First-principles data

Task: estimate the DFT-r2SCAN result for a (210)-oriented surface of LaRhGe3 (Pm-3n, no. 223).
Answer: surface energy 0.93 J/m2

Task: estimate the DFT-r2SCAN result for a (110)-oriented surface of Zn2Sn2As3N (C2, no. 5).
Answer: surface energy 0.71 J/m2

Task: estimate the r2SCAN+D3(BJ) result for the (010) surface of In2AlNP2 (Imm2) (9.8 Å film).
Answer: surface energy 1.06 J/m2

Task: estimate the DFT-HSE06 result for a (100)-oriented surface of LaCuAlSi2 (I-4m2, no. 119) (8.1 Å film) (remark: doubtful: it includes the strain energy of another functional's geometry).
Answer: surface energy 1.10 J/m2